First-principles data

At the rVV10 level, Hf2S2SeTe (P3m1) shows a unit cell volume of 152.5 Å³, a number of formula units Z of 1 and a volume per atom of 25.42 Å³.
At the HSE06 level, CoAu7 (Fm-3m) (remark: not the ground state) shows a unit cell volume of 547.6 Å³, a number of atoms in the cell of 32 and a volume per atom of 17.11 Å³.